Lanthanum-site barium (BaLa) in non-crystalline La<sub>40</sub>O<sub>60</sub> (mean value for the sites sampled) was studied in DFT-HSE06 (remark: this method missed its lab check; a learned potential made the glass), where its unrelaxed charge transition level from E<sub>VBM</sub>, 0 → -1 in the 0 geometry equals 2.38 eV and its E<sub>C</sub> − E<sub>t</sub>, vertical transition 0 → -1 equals 2.40 eV.
NaMoTl2F6 [Fm-3m] was studied in BLYP, where its largest single-site spin moment (m<sub>max</sub>) equals 2.472 μB.